Computed values

SrIrIn6 [P4/mmm, No. 123] was studied in r²SCAN, where its unscreened Drude plasma energy equals 4.92 eV, its smallest principal value of unscreened ħω_p equals 4.40 eV, its ħω of the lowest plasmon equals 11.92 eV, its solar energy absorption of an opaque layer equals 38 %, its visible transmittance T_vis at a film thickness of 10 nm equals 21 % and its width of the hyperbolic region equals 0.00 eV. amorphous Sn47Ga25Zn23In5 oxide was studied in r²SCAN+rVV10 (remark: a learned potential made the glass), where its average Born dynamical charge of gallium equals 3.04 e, its average Born dynamical charge of indium equals 3.36 e, its average Born dynamical charge of oxygen equals -2.05 e, its average Born dynamical charge of tin equals 4.00 e and its average Born dynamical charge of zinc equals 2.22 e.